We ran r2SCAN+rVV10 on GeSe in I4/m and found that its volume of the conventional unit cell is 447.2 Å³, its number of formula units Z is 8 and its volume per atom is 27.95 Å³. When InGaAlN3 in P21 is calculated with PET-OMat-S+D3(BJ) (machine-learned potential), the volume of the unit cell (Z = 2) is 147.8 Å³. We ran DFT (PBE) on TaNbMo3 in R3m and found that its conventional cell volume (hexagonal axes) is 249.9 Å³, its number of atoms in the cell is 15 and its volume per atom is 16.66 Å³. We ran DFT (PBE) on Ba2SrTi3O9 in Pmm2 and found that its volume of the conventional unit cell (15 atoms) is 196.5 Å³. We ran DFT (PBEsol) on InGa3P3As in R3m and found that its cell volume (hexagonal axes) is 527.8 Å³ and its number of atoms in the cell is 24. When Mn in Fm-3m is calculated with SevenNet-0 (machine-learned potential), the unit cell volume is 43.18 Å³ and the number of atoms in the cell is 4. We ran vdW-DF-cx on PdS in R-3m and found that its conventional cell volume (hexagonal axes, Z = 6) is 204.5 Å³. We ran r2SCAN+rVV10 on Y2AsTe in R-3m and found that its volume of the unit cell (hexagonal axes, 12 atoms) is 319.8 Å³. We ran r2SCAN+rVV10 on Y2ZrGeTe6 in Pmn21 and found that its cell volume is 569.2 Å³, its number of atoms in the cell is 20 and its volume per atom is 28.46 Å³. We ran r2SCAN meta-GGA on LiCrSe2 in R-3m and found that its unit cell volume (hexagonal axes) is 222.8 Å³ and its number of formula units Z is 3. When YInN2 in P4/mmm is calculated with DFT (PBEsol), the cell volume V is 54.25 Å³ and the number of formula units Z is 1. When Al2CS in R3m is calculated with PET-MAD-S 1.6 (machine-learned potential), the unit cell volume (hexagonal axes) is 184.1 Å³ and the number of atoms in the cell is 12. When Y4IrTe3 in Cmmm is calculated with DFT-LDA, the unit cell volume is 428.4 Å³ and the number of formula units Z is 2. When ThCoGe in Pnma is calculated with r2SCAN meta-GGA, the volume of the unit cell is 230.2 Å³, the number of atoms in the cell is 12 and the volume per atom is 19.18 Å³. When W2Br3Cl3 in Pmmn is calculated with r2SCAN+U+rVV10, the conventional cell volume (16 atoms) is 441.8 Å³ and the volume per atom is 27.61 Å³. We ran r2SCAN+U on HgMnAs4O12 in P-31m and found that its unit cell volume (Z = 1) is 197.8 Å³ and its volume per atom is 10.99 Å³. We ran r2SCAN+rVV10 on Hg3ZnS4 in P-43m and found that its unit cell volume is 190.9 Å³, its number of formula units Z is 1 and its volume per atom is 23.86 Å³. When YbNi2B2C in I4/mmm is calculated with r2SCAN meta-GGA, the unit cell volume (Z = 2) is 126.6 Å³. When ScAl2N3 in Immm is calculated with PET-OMat-S (machine-learned potential), the unit cell volume is 114.8 Å³, the number of atoms in the cell is 12 and the volume per atom is 9.569 Å³. We ran DFT (PBE) on cubic KTaO3 and found that its unit cell volume (Z = 1) is 65.37 Å³ and its volume per atom is 13.07 Å³. We ran DFT (PBEsol) on Hg6ZnS2Se5 in R3m and found that its unit cell volume (hexagonal axes, Z = 3) is 1128 Å³. When LaTeBr in P4/nmm is calculated with HSE06 hybrid DFT, the cell volume V (Z = 2) is 183.4 Å³. When La2GaSi3 in C2 is calculated with HSE06 hybrid DFT, the unit cell volume (12 atoms) is 263.2 Å³ and the volume per atom is 21.93 Å³. We ran HSE06 hybrid DFT on Ti2NbN3 in Immm and found that its cell volume (12 atoms) is 116.7 Å³. When AgCuAl2S4 in I-42m is calculated with r2SCAN meta-GGA, the conventional cell volume (16 atoms) is 315.2 Å³. When AgBi2Te4 in C2/m is calculated with r2SCAN+rVV10, the cell volume is 1771 Å³, the number of atoms in the cell is 56 and the volume per atom is 31.63 Å³. We ran DFT (PBEsol) on TiVMoCo in P4mm and found that its cell volume V (4 atoms) is 53.59 Å³ and its volume per atom is 13.40 Å³. We ran BLYP on CrB-type YSi in Cmcm and found that its unit cell volume (Z = 4) is 180.6 Å³ and its volume per atom is 22.58 Å³. We ran r2SCAN+rVV10 on ScSeI in Pmmn and found that its cell volume (Z = 2) is 184.8 Å³ and its volume per atom is 30.80 Å³. When AlIn in P4/mmm is calculated with DFT (PBEsol), the unit-cell volume is 42.34 Å³, the number of atoms in the cell is 2 and the volume per atom is 21.17 Å³. When TaNb2B6 in P6/mmm is calculated with r2SCAN meta-GGA, the unit cell volume (9 atoms) is 82.71 Å³. We ran MACE-MPA-0 (machine-learned potential) on Ta4InC2P in P-6m2 and found that its cell volume V is 116.6 Å³ and its number of formula units Z is 1.